Calculated properties

SnIn4Ni15 (P4/mmm) was studied in PBEsol, where its bulk modulus equals 181 GPa.